First-principles data

According to PW91, LaMn4In8 (space group I4/mmm, tetragonal) (remark: another spin order may be lower) has a net magnetic moment per formula unit of 10.84 μB.

According to r2SCAN+rVV10, NaCu3Se2 (space group C2/m, monoclinic) has a net magnetic moment per formula unit of 0.00 μB.

According to r2SCAN meta-GGA, Sr15Ti16N32 (space group P4mm) (remark: the magnetic order is undecided) has a net magnetic moment per formula unit of 0.80 μB.

According to r2SCAN meta-GGA, β-aluminium titanate (space group Cmcm, orthorhombic) has a net magnetic moment per formula unit of 0.00 μB.